First-principles data

- CaZr4S8 (space group C2/m): r2SCAN cell volume V 633.4 Å³, number of formula units Z 2